First-principles data

Compound  Symmetry  System  Method  Remark  Result  experimental value
BaAg2SiTe2Se2  C2, No. 5  -  r²SCAN+rVV10  -  energy above the convex hull 47 meV atom⁻¹; cohesion energy 3.73 eV per atom; mass per unit volume 5.76 g/cm^3; SOC-corrected formation energy -0.747 eV per atom  -
beta-Ga2O3  -  nearest-neighbor V(O)–Ca(Ga) pair  PBE0  -  (+3/+2) charge transition level above the VBM 0.68 eV; (+2/+1) charge transition level above the VBM 0.75 eV; (+1/−1) charge transition level above the VBM 3.40 eV  -
CuGa3As2Te2  P-4m2, No. 115  electrons in the conduction band  HSE06+SOC  -  Seebeck coefficient α for a doping density of 1e+18/cm³ at 900 K -491 uV/K; Seebeck coefficient α for a doping density of 1e+19/cm³ at 900 K -316 uV/K; Seebeck coefficient α for a doping density of 1e+20/cm³ at 900 K -157 uV/K  -
amorphous Ti61Si27P12  -  -  r2SCAN  a learned potential made the glass  mass density ρm 4.370 g/cm^3; mean coordination number ⟨r⟩ 11.607; average bond length 2.796 Å; formation energy per atom (E_form) -0.690 eV per atom  -
PuFeGeH2  Cmcm, No. 63  -  r2SCAN  -  magnetization M 0.00 μB/atom  -
Zn(0001)–Li3PO4(110) (lithiophosphate type) interface  -  -  r²SCAN+rVV10 with HSE06 band edges  -  φBn 4.56 eV  -
intermetallic LaZn2GaAl (011) surface  Imm2, No. 44  a half-occupied layer of La termination above Al  r2SCAN  -  work function 3.11 eV  -
cobalt boride (Co2B)  I4/mcm, No. 140  -  PBEsol  -  resistivity ρ at 300 K 15.0 uOhm cm  resistivity = 33 μΩ cm (298 K)
cesium thallium tin fluoride (CsTlSn2F6)  Amm2, No. 38  -  r²SCAN+rVV10  -  formation energy per atom -2.48 eV per atom  -
Ag2NiGaF7  Imma  -  HSE06  -  computed direct band gap 3.67 eV  -
lanthanum bismuth telluride (La2BiTe)  R-3m, No. 166  -  r²SCAN+rVV10  -  EFG tensor eigenvalue Vzz for La 0.25 ×10²¹ V/m²; La quadrupolar asymmetry parameter ηQ 0.00; magnitude of CQ(La) 1.23 MHz; highest-frequency La NQR line 0.264 MHz; EFG tensor eigenvalue Vzz for Bi 3.30 ×10²¹ V/m²; Bi quadrupolar asymmetry parameter ηQ 0.00  -
Ti2VC2Si  P3m1, No. 156  -  PBEsol  -  resistivity ρ at 300 K 18.7 uOhm cm  -
radium gold fluoride (RaAuF6)  P-1, No. 2  -  r2SCAN  -  Au 5d electron count per atom (filled states) 8.3; VBM-referenced center of mass of the occupied Au 5d partial DOS -4.80 eV; F 2p electron count per atom (filled states) 5.6; VBM-referenced center of mass of the occupied F 2p partial DOS -3.24 eV  -
NbCrPt6  P4/mmm  Mo substituting for Cr, 1 in 4  r2SCAN  -  lattice parameter along the a axis 3.951 Å; lattice parameter c 7.883 Å; mean dopant–neighbour distance over the 12 closest atoms 2.780 Å; volume change per atom 0.437 %  -
intermetallic Ti2Ir3Pt3  Pmmm, No. 47  -  r2SCAN  -  ħω_p 4.84 eV; rms electron group velocity at EF 5.54 ×10⁵ m/s; electrical resistivity times electron MFP 12.2 ×10⁻¹⁶ Ω m²; minimum plasma frequency 4.23 eV; plasma frequency along the direction where it is highest 5.33 eV; ρ × λ (best axis) 10.3 ×10⁻¹⁶ Ω m²  -
PdNi3  R-3m  (10-10) surface, 3.7 Å film  PBEsol+DMFT  -  maximum long-time d-shell magnetic moment in the paramagnetic phase 0.913 Bohr magnetons; largest instantaneous d-electron local moment 1.070 Bohr magnetons  -